compound	space group	functional	absorption cross section per unit volume of a small sphere in water from 400 to 700 nm [μm²/μm³]	absorption cross section per unit volume of a small sphere in water from 700 to 1350 nm [μm²/μm³]
CoIrPt	I4mm	r2SCAN	8.9	2.2
RhCu3Ga3	P6_3/m, #176	r2SCAN	16	5.5
KY2Ti2O5S2	P4/mmm	r2SCAN	0.91	4.8
Ni21InB20	Pm-3m	r2SCAN	19	6.0
Sr3ScIn12	P4/mmm, #123	r2SCAN	14	2.4
Y2Hf2N3	C2/m, #12	r2SCAN	24	7.4
Sr7Pd2Ag2	Imm2	r2SCAN	42	6.3
Sr2Ag4ZnAl3	P-4m2, #115	r2SCAN	28	4.0